## InAu2Sb (Pm, No. 6)
rev-vdW-DF2 results
conventional cell volume (4 atoms): 90.43 Å³
volume per atom: 22.61 Å³

## Y4Ag4O9 (Pm)
r2SCAN meta-GGA results
conventional cell volume (17 atoms): 263.7 Å³

## Mn8Co (I4/mmm, No. 139)
r2SCAN meta-GGA results
remark: not the ground state; doubtful
conventional cell volume (18 atoms): 186.8 Å³

## InTaSe4 (P-6m2, No. 187)
r²SCAN+D3(BJ) results
conventional cell volume (Z = 1): 142.2 Å³

## C2MgN2S2 (P21/c)
HSE06+D3(BJ) results
conventional cell volume (Z = 2): 240.1 Å³
volume per atom: 17.15 Å³

## Sn2SiC (R3m)
WC results
conventional cell volume (hexagonal axes, 24 atoms): 473.1 Å³
volume per atom: 19.71 Å³

## Na3Pd3Hg2 (I-42d, No. 122)
r2SCAN meta-GGA results
conventional cell volume (Z = 4): 586.6 Å³
volume per atom: 18.33 Å³

## NaScAg2Cl6 (R3, No. 146)
DFT (PBEsol) results
conventional cell volume (hexagonal axes, Z = 3): 696.2 Å³

## WCrP2Cl2 (P-6m2, No. 187)
rev-vdW-DF2 results
conventional cell volume (6 atoms): 97.65 Å³

## ZrCoGa (P-62m)
r2SCAN meta-GGA results
conventional cell volume (Z = 3): 143.5 Å³

## Y6Si2PTe3 (C2/m, No. 12)
r²SCAN+rVV10 results
conventional cell volume (Z = 2): 641.0 Å³
volume per atom: 26.71 Å³

## RaSiN2 (Cmce, No. 64)
r2SCAN meta-GGA results
conventional cell volume: 517.4 Å³
number of formula units Z: 8
volume per atom: 16.17 Å³

## LiGe2VO6 (C2/c, No. 15)
r²SCAN+U results
conventional cell volume (Z = 4): 430.8 Å³

## zinc indium selenide (P-42m, No. 111)
PET-OMat-S (machine-learned potential) results
conventional cell volume (7 atoms): 198.6 Å³

## full-Heusler MnCo2Sb
DFT (PBEsol) results
conventional cell volume: 208.7 Å³
number of formula units Z: 4

## RbHInBP2O9 (P-1, No. 2)
SevenNet-l3i5 (machine-learned potential) results
conventional cell volume: 389.8 Å³
number of formula units Z: 2

## Ag3SnTe3 (P21/c)
r²SCAN+rVV10 results
conventional cell volume (Z = 4): 855.7 Å³

## Mg3Cu2Pb2P4 (P-3m1)
PET-OMat-S (machine-learned potential) results
conventional cell volume (Z = 1): 221.1 Å³
volume per atom: 20.10 Å³

## alpha-tin (Fd-3m, No. 227)
AM05 results
conventional cell volume: 281.8 Å³
number of atoms in the cell: 8

## Y6PdBi2 (P-62m, No. 189)
r2SCAN meta-GGA results
conventional cell volume (9 atoms): 257.3 Å³

## Na2Zn3S4 (Ibam)
r²SCAN+rVV10 results
conventional cell volume (36 atoms): 729.4 Å³

## Zr2AuZn (Cmmm)
HSE03 results
conventional cell volume (Z = 2): 153.0 Å³

## CuPt-type Ga2AsSb
DFT (PBE) results
conventional cell volume (hexagonal axes): 322.6 Å³
number of formula units Z: 3
volume per atom: 26.88 Å³

## MoBe2C2 (P-3m1)
r²SCAN+rVV10 results
conventional cell volume: 40.85 Å³
number of formula units Z: 1